First-principles data

According to r2SCAN+rVV10, Tl2InGaTe4 in I-42m has a cell volume (16 atoms) of 508.2 Å³.

According to r2SCAN meta-GGA, orthorhombic MnSe$_{4}$SnZn in Imma has a cell volume (28 atoms) of 664.7 Å³ and a volume per atom of 23.74 Å³.

According to SevenNet-0 (machine-learned potential), monoclinic lithium cuprate (Li$_{2}$CuO$_{2}$) in C2/m has a cell volume of 211.8 Å³, a number of formula units Z of 4 and a volume per atom of 10.59 Å³.

At the DFT (PBEsol) level, rhombohedral F$_{2}$HTl in R-3m shows a cell volume (hexagonal axes) of 231.1 Å³, a number of atoms in the cell of 12 and a volume per atom of 19.25 Å³.

According to HISS, MoAs in P63/mmc has a cell volume of 124.7 Å³ and a number of atoms in the cell of 8.

According to r2SCANh, orthorhombic Au$_{3}$Hf in Pmmn has a cell volume of 143.0 Å³ and a number of atoms in the cell of 8.

According to r2SCAN meta-GGA, tetragonal FO$_{3}$ScSr$_{2}$ in P4/nmm has a cell volume of 212.1 Å³ and a number of formula units Z of 2.

At the PET-MAD-S 1.6 (machine-learned potential) level, tetragonal MoSe$_{6}$W in P4mm (remark: doubtful: it relaxed to a cell whose proportions differ from the given one's by over 8%) shows a cell volume (8 atoms) of 257.9 Å³.

According to DFT (PBE), orthorhombic CoGaY in Pnma has a cell volume of 214.2 Å³, a number of atoms in the cell of 12 and a volume per atom of 17.85 Å³.

According to r2SCAN meta-GGA, monoclinic MnN$_{2}$Ti in P2/c has a cell volume (Z = 2) of 80.24 Å³.

According to DFT (PBEsol), cubic Ta$_{2}$TiW in Fm-3m has a cell volume (Z = 4) of 266.9 Å³.

At the r2SCAN meta-GGA level, orthorhombic HfMo$_{2}$N$_{2}$Ti in Imma shows a cell volume (24 atoms) of 300.4 Å³ and a volume per atom of 12.52 Å³.

At the HSE06+D3 level, VCl3 in P-31m shows a cell volume of 189.5 Å³, a number of atoms in the cell of 8 and a volume per atom of 23.68 Å³.

According to DFT (PBEsol), tetragonal Cd$_{2}$S$_{4}$Sn in I-42m has a cell volume of 360.8 Å³ and a number of atoms in the cell of 14.

At the CAM-B3LYP level, orthorhombic AgPbS$_{2}$SeY in Cmcm shows a cell volume (24 atoms) of 601.0 Å³.

According to optB86b-vdW, monoclinic niobium oxide diiodide (NbOI$_{2}$) in C2 has a cell volume of 432.3 Å³ and a number of atoms in the cell of 16.